Task: estimate the PET-OMat-S (machine-learned potential) result for CoNiAl2 in Pmm2.
Answer: unit cell volume 49.59 Å³ and number of formula units Z 1